Computed values

When La$_8$O$_4$Se$_3$S$_5$ in #1 is calculated with PBEsol, the cell volume (Z = 1) is 453.3 Å³.

We ran PBEsol on AlScY$_6$N$_8$ in #10 and found that its cell volume is 211.1 Å³, its number of formula units Z is 1 and its volume per atom is 13.20 Å³.

We ran r2SCAN+rVV10 on Zn$_4$P$_6$S$_{18}$ in #12 and found that its cell volume is 1253 Å³ and its number of atoms in the cell is 56.

When fluorite-type AuAl$_2$ is calculated with LDA, the cell volume (12 atoms) is 211.1 Å³ and the volume per atom is 17.59 Å³.

When Na2IrO3 in C2/m is calculated with r2SCAN+D3, the cell volume is 265.9 Å³ and the number of atoms in the cell is 24.

When Al$_4$CdSb$_4$S in #82 is calculated with HSE06, the cell volume (20 atoms) is 561.2 Å³.

When SbNbO$_4$ in #123 is calculated with PBEsol, the cell volume is 66.07 Å³ and the number of formula units Z is 1.

When ordered Sc$_{0.25}$Ga$_{0.25}$Al$_{0.5}$N in #12 is calculated with r2SCAN, the cell volume is 149.8 Å³, the number of atoms in the cell is 16 and the volume per atom is 9.364 Å³.

We ran PBE+D3(BJ) on BiSbTe3 in P2/m and found that its cell volume (Z = 2) is 329.6 Å³.

When L12 AuAg$_3$ is calculated with EAM (force field), the cell volume is 67.24 Å³ and the number of atoms in the cell is 4.

We ran MACE-MPA-0 (machine-learned potential) on Os$_2$LuSi$_2$ in #139 and found that its cell volume is 166.2 Å³, its number of atoms in the cell is 10 and its volume per atom is 16.62 Å³.

We ran r2SCAN on Bi$_2$Ca$_2$Sr$_2$O in #139 and found that its cell volume is 401.8 Å³ and its number of atoms in the cell is 14.